| Crystal | Symmetry | Method | Total magnetic moment [μB/formula unit] |
|---|---|---|---|
| K₂NbO₆Ru | #74 | r2SCAN | 0.00 |
| NaNi₂P₂Y | #194 | r2SCAN | 0.00 |